OFR2 gives Cr₂W₄NbZrN₄ (I4mm) (uniaxially strained by +2.4% along [001]) a near-Fermi-level density of states (DOS, window half-width ≈ 0.4 eV) of 0.379 states/eV per atom.

optB88-vdW predicts that the Zr_{Hf} defect (6-fold site) in RhHf₂ (Fd3̄m) (1 in every 16 substituted) has a near-Fermi-level density of states (DOS, window half-width ≈ 0.4 eV) of 0.917 states/eV per atom.

PBEsol gives the neutral Vac_{Al} defect in ordered BaGa₀.₅Al₀.₅ (R3m) (28 atoms/cell) a near-Fermi-level density of states (DOS, window half-width ≈ 0.4 eV) of 0.985 states/eV per atom.

rev-vdW-DF2 predicts that ordered ZrS₀.₅Se₁.₂₅Te₀.₂₅ (P3m1) has a near-Fermi-level density of states (DOS, window half-width ≈ 0.4 eV) of 0.215 states/eV per atom.